Computed values

r²SCAN+rVV10 gives As5Se8 (space group F-43m) a ΔE_hull of 92 meV/atom, a cohesive energy Ec of 2.88 eV per atom, an electronic density of states at the Fermi level N(EF) of 0.28 per eV per atom, a bare linear specific-heat coefficient γb of 8.6 mJ/(mol K²) and a ρ_calc of 4.99 g/cm^3.